First-principles data

Calculations on VPd4Cu3 in P4/mmm with DFT (r2SCAN) yield a distance to the convex hull of 0.0 meV per atom, a cohesive energy of 4.30 eV per atom, an electronic density of states at the Fermi level N(E<sub>F</sub>) of 0.15 per eV per atom, an unrenormalized Sommerfeld coefficient γ<sub>0</sub> of 2.88 mJ/(mol K²) and a density of 10.3 g/cc.
With DFT (r2SCAN), we obtain for CaPd5Sb2 in Immm a distance to the convex hull of 90 meV per atom, a cohesive energy of 4.02 eV per atom, an electronic density of states at the Fermi level N(E<sub>F</sub>) of 0.60 per eV per atom, an unrenormalized Sommerfeld coefficient γ<sub>0</sub> of 11.28 mJ/(mol K²), a density of 8.67 g/cc and a DFT+SOC formation energy of -0.552 eV per atom.
Calculations on LaMg4 in I4/m with DFT (r2SCAN) yield a distance to the convex hull of 66 meV per atom, a cohesive energy of 2.22 eV per atom, an electronic density of states at the Fermi level N(E<sub>F</sub>) of 0.46 per eV per atom, an unrenormalized Sommerfeld coefficient γ<sub>0</sub> of 5.45 mJ/(mol K²) and a density of 2.98 g/cc.
With DFT (r2SCAN), we obtain for Ca8Cr3N8 in C2/m a distance to the convex hull of 57 meV per atom, a cohesive energy of 4.46 eV per atom, an electronic density of states at the Fermi level N(E<sub>F</sub>) of 0.28 per eV per atom, an unrenormalized Sommerfeld coefficient γ<sub>0</sub> of 12.3 mJ/(mol K²) and a density of 3.19 g/cc.
With DFT (r2SCAN), we obtain for Sr<sub>2</sub>CaMg<sub>3</sub>Sn<sub>4</sub> in P-4m2, No. 115 a distance to the convex hull of 93 meV per atom, a cohesive energy of 2.91 eV per atom, an electronic density of states at the Fermi level N(E<sub>F</sub>) of 0.29 per eV per atom, an unrenormalized Sommerfeld coefficient γ<sub>0</sub> of 6.8 mJ/(mol K²), a density of 4.27 g/cc and a DFT+SOC formation energy of -0.525 eV per atom.
With r2SCAN+U, we obtain for Ti5Nb2O14 in Cmmm a distance to the convex hull of 7 meV per atom, an electronic density of states at the Fermi level N(E<sub>F</sub>) of 0.14 per eV per atom, an unrenormalized Sommerfeld coefficient γ<sub>0</sub> of 6.9 mJ/(mol K²) and a density of 4.69 g/cc.
With DFT (r2SCAN), we obtain for Ba<sub>2</sub>Pd<sub>6</sub>SiP in R-3m, No. 166 a distance to the convex hull of 0.0 meV per atom, a cohesive energy of 4.46 eV per atom, an electronic density of states at the Fermi level N(E<sub>F</sub>) of 0.42 per eV per atom, an unrenormalized Sommerfeld coefficient γ<sub>0</sub> of 9.8 mJ/(mol K²) and a density of 7.85 g/cc.
With DFT (r2SCAN), we obtain for Ca2Rh2B in C2/c a distance to the convex hull of 54 meV per atom, a cohesive energy of 4.74 eV per atom, an electronic density of states at the Fermi level N(E<sub>F</sub>) of 0.30 per eV per atom, an unrenormalized Sommerfeld coefficient γ<sub>0</sub> of 3.50 mJ/(mol K²) and a density of 5.41 g/cc.
Calculations on Tb<sub>11</sub>In<sub>6</sub>Ge<sub>4</sub> in I4/mmm, No. 139 with DFT (r2SCAN) yield a distance to the convex hull of 0.0 meV per atom, an electronic density of states at the Fermi level N(E<sub>F</sub>) of 0.40 per eV per atom, an unrenormalized Sommerfeld coefficient γ<sub>0</sub> of 19.9 mJ/(mol K²) and a density of 8.36 g/cc.
With r2SCAN+rVV10, we obtain for Ta<sub>2</sub>NbTe<sub>6</sub> in C2/m, No. 12 a distance to the convex hull of 0.0 meV per atom, a cohesive energy of 4.75 eV per atom, an electronic density of states at the Fermi level N(E<sub>F</sub>) of 0.36 per eV per atom, an unrenormalized Sommerfeld coefficient γ<sub>0</sub> of 7.56 mJ/(mol K²), a density of 8.42 g/cc and a DFT+SOC formation energy of -0.473 eV per atom.
Calculations on PaNiBN in P4/nmm, No. 129 with DFT (r2SCAN) yield a distance to the convex hull of 1 meV per atom, a cohesive energy of 6.62 eV per atom, an electronic density of states at the Fermi level N(E<sub>F</sub>) of 0.32 per eV per atom, an unrenormalized Sommerfeld coefficient γ<sub>0</sub> of 2.96 mJ/(mol K²), a density of 11.22 g/cc and a DFT+SOC formation energy of -1.129 eV per atom.
With DFT (r2SCAN), we obtain for V<sub>5</sub>Re<sub>4</sub> in I4/mmm, No. 139 a distance to the convex hull of 45 meV per atom, a cohesive energy of 6.33 eV per atom, an electronic density of states at the Fermi level N(E<sub>F</sub>) of 0.48 per eV per atom, an unrenormalized Sommerfeld coefficient γ<sub>0</sub> of 10.17 mJ/(mol K²), a density of 13.39 g/cc and a DFT+SOC formation energy of -0.368 eV per atom.
With DFT (r2SCAN), we obtain for Ba<sub>6</sub>AgAu<sub>5</sub> in Immm, No. 71 a distance to the convex hull of 30 meV per atom, a cohesive energy of 3.36 eV per atom, an electronic density of states at the Fermi level N(E<sub>F</sub>) of 0.87 per eV per atom, an unrenormalized Sommerfeld coefficient γ<sub>0</sub> of 24.6 mJ/(mol K²), a density of 8.27 g/cc and a DFT+SOC formation energy of -0.666 eV per atom.
With DFT (r2SCAN), we obtain for Sc<sub>8</sub>Sb<sub>3</sub>PTe<sub>4</sub> in R-3m, No. 166 a distance to the convex hull of 50 meV per atom, a cohesive energy of 4.58 eV per atom, an electronic density of states at the Fermi level N(E<sub>F</sub>) of 0.58 per eV per atom, an unrenormalized Sommerfeld coefficient γ<sub>0</sub> of 21.8 mJ/(mol K²), a density of 5.32 g/cc and a DFT+SOC formation energy of -1.302 eV per atom.
Calculations on CeGdSi<sub>2</sub>I<sub>2</sub> in P3m1, No. 156 with r2SCAN+rVV10 yield a distance to the convex hull of 3 meV per atom, a cohesive energy of 4.70 eV per atom, an electronic density of states at the Fermi level N(E<sub>F</sub>) of 0.38 per eV per atom, an unrenormalized Sommerfeld coefficient γ<sub>0</sub> of 5.46 mJ/(mol K²), a density of 5.88 g/cc and a DFT+SOC formation energy of -1.165 eV per atom.
With DFT (r2SCAN), we obtain for CaMgPtIn in Amm2 a distance to the convex hull of 13 meV per atom, a cohesive energy of 3.75 eV per atom, an electronic density of states at the Fermi level N(E<sub>F</sub>) of 0.36 per eV per atom, an unrenormalized Sommerfeld coefficient γ<sub>0</sub> of 3.40 mJ/(mol K²), a density of 6.92 g/cc and a DFT+SOC formation energy of -0.766 eV per atom.
With DFT (r2SCAN), we obtain for molybdenum nickel boride (Mo2NiB2) in P4/mbm, No. 127 a distance to the convex hull of 65 meV per atom, a cohesive energy of 6.10 eV per atom, an electronic density of states at the Fermi level N(E<sub>F</sub>) of 0.39 per eV per atom, an unrenormalized Sommerfeld coefficient γ<sub>0</sub> of 4.60 mJ/(mol K²) and a density of 8.80 g/cc. As measured, Mo2NiB2 (Immm) has a density of 8.836 g/cm³.
Calculations on SrRu<sub>4</sub>P<sub>3</sub> in P4/mmm, No. 123 with DFT (r2SCAN) yield a distance to the convex hull of 69 meV per atom, a cohesive energy of 5.40 eV per atom, an electronic density of states at the Fermi level N(E<sub>F</sub>) of 0.64 per eV per atom, an unrenormalized Sommerfeld coefficient γ<sub>0</sub> of 12.08 mJ/(mol K²) and a density of 7.30 g/cc.
With DFT (r2SCAN), we obtain for La2IrSi3 in P6/mmm a distance to the convex hull of 0.0 meV per atom, a cohesive energy of 5.82 eV per atom, an electronic density of states at the Fermi level N(E<sub>F</sub>) of 0.33 per eV per atom, an unrenormalized Sommerfeld coefficient γ<sub>0</sub> of 4.62 mJ/(mol K²), a density of 7.06 g/cc and a DFT+SOC formation energy of -0.989 eV per atom.
With DFT (r2SCAN), we obtain for CaMg9Au3 in C2/m a distance to the convex hull of 81 meV per atom, a cohesive energy of 2.48 eV per atom, an electronic density of states at the Fermi level N(E<sub>F</sub>) of 0.41 per eV per atom, an unrenormalized Sommerfeld coefficient γ<sub>0</sub> of 12.6 mJ/(mol K²), a density of 5.18 g/cc and a DFT+SOC formation energy of -0.360 eV per atom.
Calculations on Y<sub>2</sub>Pd<sub>3</sub>Al in P6<sub>3</sub>/mmc, No. 194 with DFT (r2SCAN) yield a distance to the convex hull of 49 meV per atom, a cohesive energy of 4.92 eV per atom, an electronic density of states at the Fermi level N(E<sub>F</sub>) of 0.58 per eV per atom, an unrenormalized Sommerfeld coefficient γ<sub>0</sub> of 8.28 mJ/(mol K²) and a density of 7.76 g/cc.
With DFT (r2SCAN), we obtain for Ti<sub>6</sub>Ni<sub>16</sub>Ge<sub>7</sub> in Fm-3m, No. 225 a distance to the convex hull of 30 meV per atom, a cohesive energy of 4.97 eV per atom, an electronic density of states at the Fermi level N(E<sub>F</sub>) of 0.59 per eV per atom, an unrenormalized Sommerfeld coefficient γ<sub>0</sub> of 40.3 mJ/(mol K²) and a density of 8.01 g/cc.
Calculations on Ca2Pd3AuSi4 in P-4m2 with DFT (r2SCAN) yield a distance to the convex hull of 1 meV per atom, a cohesive energy of 4.59 eV per atom, an electronic density of states at the Fermi level N(E<sub>F</sub>) of 0.45 per eV per atom, an unrenormalized Sommerfeld coefficient γ<sub>0</sub> of 10.6 mJ/(mol K²), a density of 6.64 g/cc and a DFT+SOC formation energy of -0.743 eV per atom.
With DFT (r2SCAN), we obtain for ScZrCoRu in F-43m, No. 216 a distance to the convex hull of 11 meV per atom, a cohesive energy of 5.71 eV per atom, an electronic density of states at the Fermi level N(E<sub>F</sub>) of 0.32 per eV per atom, an unrenormalized Sommerfeld coefficient γ<sub>0</sub> of 3.00 mJ/(mol K²) and a density of 7.48 g/cc.
With DFT (r2SCAN), we obtain for CaAg7Zn5 in Imm2 a distance to the convex hull of 2 meV per atom, a cohesive energy of 2.42 eV per atom, an electronic density of states at the Fermi level N(E<sub>F</sub>) of 0.31 per eV per atom, an unrenormalized Sommerfeld coefficient γ<sub>0</sub> of 9.6 mJ/(mol K²) and a density of 8.40 g/cc.
Calculations on Ti<sub>3</sub>Ga<sub>5</sub> in Pmmm, No. 47 with DFT (r2SCAN) yield a distance to the convex hull of 19 meV per atom, a cohesive energy of 4.01 eV per atom, an electronic density of states at the Fermi level N(E<sub>F</sub>) of 0.45 per eV per atom, an unrenormalized Sommerfeld coefficient γ<sub>0</sub> of 8.56 mJ/(mol K²) and a density of 6.61 g/cc.
With DFT (r2SCAN), we obtain for LaPt<sub>3</sub>B in Imma, No. 74 a distance to the convex hull of 62 meV per atom, a cohesive energy of 6.35 eV per atom, an electronic density of states at the Fermi level N(E<sub>F</sub>) of 0.57 per eV per atom, an unrenormalized Sommerfeld coefficient γ<sub>0</sub> of 6.70 mJ/(mol K²), a density of 13.55 g/cc and a DFT+SOC formation energy of -0.892 eV per atom.
With DFT (r2SCAN), we obtain for Sr2Pt3AgAs4 in P-4m2 a distance to the convex hull of 89 meV per atom, a cohesive energy of 4.29 eV per atom, an electronic density of states at the Fermi level N(E<sub>F</sub>) of 0.27 per eV per atom, an unrenormalized Sommerfeld coefficient γ<sub>0</sub> of 6.5 mJ/(mol K²), a density of 9.49 g/cc and a DFT+SOC formation energy of -0.778 eV per atom.
Calculations on ScAu<sub>2</sub>Sn in Fm-3m, No. 225 with DFT (r2SCAN) yield a distance to the convex hull of 108 meV per atom, a cohesive energy of 4.11 eV per atom, an electronic density of states at the Fermi level N(E<sub>F</sub>) of 0.33 per eV per atom, an unrenormalized Sommerfeld coefficient γ<sub>0</sub> of 3.12 mJ/(mol K²), a density of 11.81 g/cc and a DFT+SOC formation energy of -0.577 eV per atom.
With r2SCAN+rVV10, we obtain for K2Ag2Te3 in Cmcm a distance to the convex hull of 45 meV per atom, a cohesive energy of 2.85 eV per atom, an electronic density of states at the Fermi level N(E<sub>F</sub>) of 0.08 per eV per atom, an unrenormalized Sommerfeld coefficient γ<sub>0</sub> of 1.26 mJ/(mol K²), a density of 5.21 g/cc and a DFT+SOC formation energy of -0.603 eV per atom.
With DFT (r2SCAN), we obtain for La2Mg4RhAu in Amm2 a distance to the convex hull of 0.0 meV per atom, a cohesive energy of 3.47 eV per atom, an electronic density of states at the Fermi level N(E<sub>F</sub>) of 0.52 per eV per atom, an unrenormalized Sommerfeld coefficient γ<sub>0</sub> of 9.76 mJ/(mol K²), a density of 5.84 g/cc and a DFT+SOC formation energy of -0.528 eV per atom.
With DFT (r2SCAN), we obtain for Sr<sub>2</sub>MnPd<sub>3</sub>Ge<sub>4</sub> in P-4m2, No. 115 a distance to the convex hull of 37 meV per atom, a cohesive energy of 4.10 eV per atom, an electronic density of states at the Fermi level N(E<sub>F</sub>) of 0.41 per eV per atom, an unrenormalized Sommerfeld coefficient γ<sub>0</sub> of 9.8 mJ/(mol K²) and a density of 6.99 g/cc.